DFT results

1. Ir4La9RbO24 (space group I4/m): r²SCAN elastic constant (C11) 172 GPa, elastic constant (C12) 82.6 GPa, elastic constant (C13) 99.9 GPa, elastic constant (C33) 289 GPa, elastic constant (C44) 56.2 GPa, elastic constant (C66) 47.8 GPa
2. Ca2Ge3O8 (space group C2/m): r²SCAN elastic constant (C46) -8.2 GPa
3. Y2MgNi2 (space group Cmmm): r²SCAN elastic constant (C44) 31.9 GPa, elastic constant (C55) 40.7 GPa, elastic constant (C66) 37.8 GPa
4. Al3Cu2PdZrSc2 (space group Amm2): r²SCAN elastic constant (C11) 160 GPa, elastic constant (C12) 99.2 GPa, elastic constant (C13) 98.9 GPa, elastic constant (C22) 171 GPa, elastic constant (C23) 76.6 GPa, elastic constant (C33) 174 GPa